Computed values

Q: What does DFT-r2SCAN give for Li5PtO5 [C2/m]?
A: The calculated Eg (with SOC) is 0.00 eV.

Task: estimate the DFT-r2SCAN result for LiRh2Si [Fm-3m].
Answer: volume 12 Å3/atom

Task: estimate the DFT-r2SCAN result for ScMnPt6 [P4/mmm].
Answer: volume 15 Å3/atom

Task: estimate the DD-RSH-CAM result for S vacancy in Mg2ZnSe2S [Cmc21].
Answer: ε(+2/0) − Ev 2.42 eV, Ec − ε(+2/0) 1.97 eV, ε(0/-1) − Ev 4.06 eV, Ec − ε(0/-1) 0.33 eV, ε(-1/-2) − Ev 4.26 eV and Ec − ε(-1/-2) 0.13 eV